Simulation summary

formula & space group & system & method & remark & result & measured \\
\hline
cubic BAs & F-43m & -2% uniaxial strain along [001] & SCAN+rVV10 & - & energy relative to the unstrained structure 4.574 meV per atom; longitudinal stress in uniaxial tension (+) or compression (−) -5.285 GPa & - \\
Ga3AlN4 & Pmn21 & - & HSE06 & - & calculated energy gap 3.82 eV & Al0.25Ga0.75N (alloy): optical gap 4.2 eV (film, nanostructure, 10 K, approximate absorption edge, waveguide layer in GaN quantum dot heterostructure, photoluminescence excitation) \\
AuInO2 & R-3m & - & r2SCAN & - & conduction-band effective mass 0.41 mₑ & - \\
orthorhombic CuInHfS4 & Imma & point defect Vac_In & r²SCAN with HSE06 band edges & further charges may be stable & (+/-) thermodynamic transition level above the valence band edge 0.51 eV; (+/-) thermodynamic transition level below the conduction band edge 0.79 eV; (-/3-) thermodynamic transition level above the valence band edge 0.53 eV; (-/3-) thermodynamic transition level below the conduction band edge 0.77 eV & - \\